Task: estimate the r2SCAN+rVV10 result for MgAl$_2$I$_8$ (No. 12).
Answer: hole effective mass along b 0.82 m_0, hole effective mass at 28° from the normal to the ab plane 3.7 m_0 and m$_h$* at 4° from [10$\bar{1}$] 8.4 m_0

Q: What does r2SCAN give for La$_2$GaSbO$_7$ (No. 74)?
A: The average on-site force constant of La is 223 N/m, the average on-site force constant of Ga is 181 N/m, the average on-site force constant of Sb is 544 N/m and the average on-site force constant of O is 183 N/m.

Q: What does MEAM (force field) give for β-SiC ((111)-plane biaxial strain: +1.5%)?
A: The E$_{strain}$ is 6.475 meV/atom and the average in-plane stress (σ$_{xx}$ + σ$_{yy}$)/2 (tensile > 0) is 6.569 GPa.

Task: estimate the HSE06 result for TlErSe$_2$ (No. 166).
Answer: ratio of a-axis electrical conductivity to relaxation time at 900 K without doping 0.00027 ×10¹⁸ per Ω m s and intrinsic electrical conductivity in the c direction divided by the relaxation time at 900 K 0.00058 ×10¹⁸ per Ω m s

Q: What does r2SCAN give for LaRhSn (No. 189)?
A: The B$_0$ is 100 GPa.

Q: What does r2SCAN give for the (100) surface of Ca$_2$Au$_2$Zn (No. 127) (11.0 Å thick layer)?
A: The surface energy σ is 0.78 J/m^2.

Q: What does r2SCAN+U give for MgNi2O4 (Cm)?
A: The mean net atomic charge of Mg from Bader analysis is 1.75 e, the mean net atomic charge of Ni from Bader analysis is 1.46 e and the mean net atomic charge of O from Bader analysis is -1.17 e.

Task: estimate the r2SCAN result for Al4GeHfO10 (Amm2).
Answer: lowest zone-center optical phonon frequency (negative if imaginary) 107.3 cm-1

Q: What does r2SCAN+rVV10 give for BaAgNbSe$_4$ (No. 11)?
A: The hole effective mass perpendicular to the bc plane is 0.88 m_0, the hole effective mass along b is 1.2 m_0 and the hole effective mass along the c axis is 4.0 m_0.

Q: What does r2SCAN give for ZrRhSi (No. 189)?
A: The bulk resistivity times mean free path along the axis where the product is largest is 23.8 ×10⁻¹⁶ Ω m².

Task: estimate the r2SCAN result for Ta$_9$VO$_{25}$ (No. 82) (remark: signs depend on the cell's orientation).
Answer: piezoelectric coefficient e14 0.07 C/m2, piezoelectric coefficient e15 -0.07 C/m2, piezoelectric coefficient e31 -0.16 C/m2 and piezoelectric coefficient e36 0.19 C/m2

Task: estimate the r2SCAN result for Na$_3$Cr$_2$H$_9$ (No. 164).
Answer: mean atomic volume 10.5 Å³ per atom

Task: estimate the HSE06 result for La on Al's site next to Si on Al's site in alpha-Al2O3 (R-3c) (remark: some electrons of La_Al–Si_Al(-3) may be the host's own; some electrons of Si_Al(-3) may be the host's own).
Answer: association energy (positive means attraction) for Fermi level at the conduction band minimum 1.15 eV

Task: estimate the OFR2 result for orthorhombic perovskite SrMoO$_3$ (No. 74) (remark: doubtful).
Answer: density of states N(E) averaged over approximately E$_F$ ± 0.2 eV 0.401 states/eV per atom

Q: What does PBEsol+DMFT give for Sr$_3$Ta$_2$TiO$_9$ (No. 164) (-1.6% [11$\bar{2}$0] uniaxial strain)?
A: The largest long-lived d-shell local moment in the paramagnetic state is 0.256 μB, the largest equal-time local magnetic moment of any d shell is 1.344 μB and the quasiparticle mass enhancement is 1.221.

Task: estimate the r2SCAN with HSE06 band edges result for a S atom occupying an O lattice site ($\mathrm{S_{O}}$) in TeSeO$_4$ (No. 9) (4a site at (0.5, 0.25, 0.82)) (remark: further charges may be stable).
Answer: E(4+/2+) - E$_{VBM}$ 0.86 eV, E$_{CBM}$ - E(4+/2+) 3.33 eV, E(2+/0) - E$_{VBM}$ 1.16 eV, E$_{CBM}$ - E(2+/0) 3.03 eV, E(0/2-) - E$_{VBM}$ 2.74 eV and E$_{CBM}$ - E(0/2-) 1.45 eV

Task: estimate the HSE06 result for Mg$_4$Ru$_2$CuAg (No. 123) ((1,1) superlattice).
Answer: mean atomic volume 15.5 Å³ per atom

Q: What does r2SCAN+U+rVV10 give for RbAgCo2Cl6 (C2/c)?
A: The critical temperature for antiferromagnetic order is 13 K, the molecular-field ordering temperature is 52 K and the Curie–Weiss θ is -55 K.

Q: What does HSE06 give for BaCu2O3 (I41/amd)?
A: The calculated E$_g$ is 2.73 eV.

Task: estimate the r2SCAN+rVV10 result for SrAg2PdCl6 (P1).
Answer: electron effective mass m* 3.30 m_0

Task: estimate the r2SCAN result for LaAgIn$_2$ (No. 63).
Answer: DOS at the Fermi level 0.52 per eV per atom

Q: What does PET-OMAD-S (machine-learned potential) give for Cs$_3$K$_2$AuSb$_2$ (No. 166) ((0001)-plane biaxial strain: +1.2%)?
A: The mean atomic volume is 40.2 Å³ per atom.

Task: estimate the r2SCAN result for double perovskite NaCa$_2$IO$_6$.
Answer: highest polar longitudinal optical phonon frequency 756 cm-1

Q: What does r2SCAN+U give for In2CrF5 (P-1)?
A: The m$_h$* at 5° from [1$\bar{1}$0] is 0.39 m_0, the m$_h$* at 13° from [110] is 0.87 m_0 and the hole effective mass at 6° from the normal to the ab plane is 1.5 m_0.